First-principles data

triclinic KAlSn₂F₈ [#2]; DFT (r2SCAN); energy above hull (E_hull) 18 meV per atom; atomisation energy per atom 4.51 eV atom⁻¹; mass density 3.84 g/cm3; ΔHf (incl. SOC) -3.006 eV atom⁻¹
TlAgBe2Cl6 [C2/c]; DFT (r2SCAN); energy above hull (E_hull) 24 meV per atom; atomisation energy per atom 3.39 eV atom⁻¹; mass density 3.89 g/cm3; ΔHf (incl. SOC) -1.333 eV atom⁻¹
Sr3Er2UAs6 [C2/m]; r²SCAN+rVV10 (remark: 4f levels left out); energy above hull (E_hull) 36 meV per atom; mass density 6.66 g/cm3; ΔHf (incl. SOC) -1.442 eV atom⁻¹
Ba2YCoO5 [P21]; r²SCAN+U; energy above hull (E_hull) 77 meV per atom; mass density 5.65 g/cm3
Al2Se3 [Cc]; r²SCAN+rVV10; energy above hull (E_hull) 5 meV per atom; atomisation energy per atom 4.11 eV atom⁻¹; mass density 3.91 g/cm3; vs experimental value: density = 3.91 g/cm³ (monoclinic); Al2Se3 (phase not stated): cohesive energy = 3.93 eV per atom (heats of formation)
monoclinic K₃DyY₂Se₆ [#12]; r²SCAN+rVV10 (remark: 4f levels left out); energy above hull (E_hull) 0.0 meV per atom; mass density 4.52 g/cm3
cubic Fr₂NaAcCl₆ [#225]; r²SCAN+rVV10; energy above hull (E_hull) 28 meV per atom; mass density 4.41 g/cm3; ΔHf (incl. SOC) -2.508 eV atom⁻¹
triclinic C₃₆H₃₀O₆ [#2]; r²SCAN+rVV10; energy above hull (E_hull) 240 meV per atom; atomisation energy per atom 5.17 eV atom⁻¹; mass density 1.33 g/cm3
Li2SnGeSe4 [Cm]; r²SCAN+rVV10; energy above hull (E_hull) 14 meV per atom; atomisation energy per atom 3.47 eV atom⁻¹; mass density 4.47 g/cm3; ΔHf (incl. SOC) -0.769 eV atom⁻¹
orthorhombic KLiThSe₃ [#63]; r²SCAN+rVV10; energy above hull (E_hull) 2 meV per atom; atomisation energy per atom 4.62 eV atom⁻¹; mass density 5.08 g/cm3; ΔHf (incl. SOC) -1.788 eV atom⁻¹
triclinic MgMn₅Cr(PO₄)₆ [#1]; r²SCAN+U; energy above hull (E_hull) 51 meV per atom; mass density 3.49 g/cm3
orthorhombic CsGd₂Ag₃Te₅ [#63]; r²SCAN+rVV10; energy above hull (E_hull) 0.0 meV per atom; atomisation energy per atom 3.89 eV atom⁻¹; mass density 6.82 g/cm3; ΔHf (incl. SOC) -1.033 eV atom⁻¹
trigonal KMgUCl₆ [#163]; r²SCAN+U; energy above hull (E_hull) 39 meV per atom; mass density 3.09 g/cm3
Zn4MnO5 [Cm]; r²SCAN+U; energy above hull (E_hull) 9 meV per atom; mass density 5.43 g/cm3
SrLaAgS3 [P21/m]; r²SCAN+rVV10; energy above hull (E_hull) 36 meV per atom; atomisation energy per atom 5.00 eV atom⁻¹; mass density 5.01 g/cm3
Cs3Tl2Cl9 [R-3c]; r²SCAN+rVV10; energy above hull (E_hull) 0.0 meV per atom; atomisation energy per atom 2.99 eV atom⁻¹; mass density 4.40 g/cm3; ΔHf (incl. SOC) -1.636 eV atom⁻¹